Computed values

- Ca2 Mg1 S3 in P-3m1, trigonal, temperature: 300, grain: 20: r2SCAN lattice thermal conductivity along c at 300 K by the Boltzmann equation in r2SCAN 10.12 W/(m K)
- Ta2O5 in C2/m, temperature: 300: r2SCAN lattice thermal conductivity along c at 300 K by the Boltzmann equation in r2SCAN 17.56 W/(m K) [experiment: Ta2O5 (phase not stated): thermal conductivity 0.2 W/(m K) (thin film coating, photothermal displacement)]
- wurtzite aluminum nitride, temperature: 300: r2SCAN lattice thermal conductivity along c at 300 K by the Boltzmann equation in r2SCAN 311.55 W/(m K) [experiment: thermal conductivity 180 W/(m K) (wurtzite, ceramic)]
- Cd2 Ga1 Ge2 In3 N8 in P1, triclinic, temperature: 300: r2SCAN lattice thermal conductivity along c at 300 K by the Boltzmann equation in r2SCAN 28.73 W/(m K)
- B2 Be2 O5 in Cm, monoclinic, temperature: 300: r2SCAN lattice thermal conductivity along c at 300 K by the Boltzmann equation in r2SCAN 75.74 W/(m K)
- Ge1 Sb1 Sc1 Te4 in Pnma, orthorhombic, temperature: 300: r2SCAN+rVV10 lattice thermal conductivity along c at 300 K by the Boltzmann equation in r2SCAN 0.80 W/(m K)